Simulation summary

GGA-PBEsol gives orthorhombic BaLu$_2$Te$_4$ [Pnma] a unit cell volume of 923.2 Å³ and a number of formula units Z of 4.